r²SCAN+U run on Ca2CoIrO6(001) in P21/c, terminated by a half-occupied layer of Ca2O2 over 2 O, CoIr, 2 O, Ca2O2 and 2 O finished: μ_loc (topmost Co atoms) = 2.49 μB, μ_loc (topmost Ir atoms) = 1.05 μB
r²SCAN run on AmPN3 in C2221 finished: americium 6d occupation number per atom = 1.4, centre of gravity of the occupied Am 6d states with respect to the Fermi energy = -3.78 eV, americium 5f occupation number per atom = 6.1, centre of gravity of the occupied Am 5f states with respect to the Fermi energy = -1.42 eV, phosphorus 3p occupation number per atom = 1.3, centre of gravity of the occupied P 3p states with respect to the Fermi energy = -6.36 eV
r²SCAN+U run on Ca4Fe3CrO10 in P21/c finished: V_zz at the Cr nucleus = 4.48 ×10²¹ V/m², quadrupole asymmetry parameter for chromium = 0.27, magnitude of C_Q(Cr) = 16.2 MHz, highest-frequency Cr NQR line = 8.22 MHz
r²SCAN+U run on Ba2Tb2Co4O11 in P2 finished: stiffness matrix element C46 = -0.8 GPa
r²SCAN+rVV10 run on CuAlAt4 in I-4 finished: formation energy relative to the convex hull = 0.0 meV atom⁻¹, ρ = 6.69 g/cm^3, formation energy per atom including spin-orbit coupling = -0.221 eV per atom
HSE06+D3 run on MgI2 in R-3m, sheet, 1 monolayer finished: electron effective mass = 0.38 m_e
r²SCAN+rVV10 run on CuAlSn2P4 in I-4 finished: formation energy = -0.27 eV per atom
r²SCAN+rVV10 run on NpCCl in C2/m finished: electron effective mass = 1.60 m_e
r²SCAN+rVV10 run on CoZr6Br15 in Im-3m finished: stiffness matrix element C11 = 67.8 GPa, stiffness matrix element C12 = 16.0 GPa, stiffness matrix element C44 = 20.4 GPa
r²SCAN+rVV10 run on C13H13ClCuN2O2 in P-1 finished: magnitude of C_Q(Cl) = 24.8 MHz, highest-frequency Cl NQR line = 12.5 MHz
r²SCAN run on Ag2In in C2/c finished: unscreened Drude ħω_p = 7.66 eV, lowest bare plasma energy over all polarisations = 7.44 eV, energy of the lowest plasmon mode = 9.25 eV, −ε_1/ε_2 at 633 nm = 1.0, percentage of solar radiation absorbed by an opaque slab = 22 %, visible light transmission (VLT) through a 10 nm film = 25 %
HLE16 run on Mg3Cd3S2Te4 in Cm finished: electron effective mass = 0.23 m_e
r²SCAN run on CuAs2 in P21/c finished: modulus of elasticity in shear = 40.9 GPa, tensile modulus = 104 GPa, Poisson's ratio (μ) = 0.27, ρ = 6.08 g/cm^3, bulk modulus (K) = 75.8 GPa, Ranganathan–Ostoja-Starzewski anisotropy index = 0.50 [measured: density = 5.97 g/cm³ (paxite, calculated from X-ray cell)]
PBEsol run on MgAu5Al in P4/mmm, V(Mg) (q = 0), 28-atom supercell finished: density of electronic states g(E) within roughly 0.4 eV on either side of the Fermi level = 0.318 states/eV per atom
r²SCAN run on Ba12V4O19(110) in C2/m, terminated by Ba2O (out of Ba4O) over 2 O finished: work function φ = 2.14 eV
r²SCAN run on La2Tl2SSe3 in P3m1, constrained to the Y2Tl2SSe3 lattice finished: lowest optical phonon frequency at Γ (imaginary shown as negative) = 38.82 cm^-1, mean electronic dielectric constant ε_∞ = 7.560, directionally averaged long-wavelength refractive index = 2.750, optical birefringence (extraordinary minus ordinary) = 0.145